- tetragonal Co2Ni2GeSi (space group P4mm): optB88-vdW (remark: another spin order may be lower) total magnetic moment 0.74 μB per formula unit
- rhombohedral KLaTe2 (space group R-3m): r2SCAN+rVV10 total magnetic moment 0.00 μB per formula unit
- double perovskite Sr2CoTeO6: r2SCAN+U total magnetic moment 0.00 μB per formula unit
- cubic NbMn4Al (space group F-43m): PBEsol (remark: other calculations of this phase find no net moment) total magnetic moment 2.31 μB per formula unit